Calculated properties

Calculations on Fe₂Rh₅Ge (space group Pbam) with r2SCAN yield a total magnetic moment per formula unit of 9.98 μB. With PBEsol, we obtain for CaPr₂S₃ (space group P3̄m1) (remark: another spin order may be lower) a M_tot of 4.82 μB per formula unit. With r2SCAN, we obtain for MnCo₅ (space group Cmmm) a magnetic moment of 12.88 μB/formula unit. Calculations on FePd₂Pt (space group Pmmm) with AM05 (remark: another spin order may be lower) yield a net moment of 3.91 μB/formula unit. Calculations on Bi2S2ICl (space group Pmm2) with r²SCAN+D4 yield a net moment per formula unit of 0.00 μB. Calculations on Li₄Au₂InSn (space group R3m) with r2SCAN yield a total magnetic moment of 0.00 μB per formula unit. Calculations on TaOBr2 (space group C2/m) with r²SCAN+rVV10 yield a net moment per formula unit of 0.00 μB. Calculations on Fe₂AuPdNi₄ (space group P4/mmm) with LDA (remark: another spin order may be lower) yield a net moment per formula unit of 8.55 μB.